| Compound | Space group | Method | Result |
|---|---|---|---|
| Ga2NP | Pmn21 | DFT (PBEsol) | conventional cell volume 122.2 Å³; number of formula units Z 2; volume per atom 15.27 Å³ |
| O6Pb2TiZr | P4/mbm | SevenNet-0+D3(BJ) (machine-learned potential) | conventional cell volume 265.5 Å³; number of atoms in the cell 20; volume per atom 13.27 Å³ |
| Sc2Ti5Ge2N10 | P-3m1 | r2SCAN meta-GGA | conventional cell volume (Z = 1) 200.3 Å³; volume per atom 10.54 Å³ |
| Ti2InB2 | P-6m2 | r2SCAN meta-GGA | conventional cell volume (Z = 1) 64.50 Å³; volume per atom 12.90 Å³ |